PET-OMat-S (machine-learned potential) run on Ca2ZnGe (Fm-3m) finished: polycrystalline longitudinal sound velocity = 4.554 km/s, isotropic aggregate V_S = 2.838 km/s, elastic Debye temperature θ_D = 320.9 K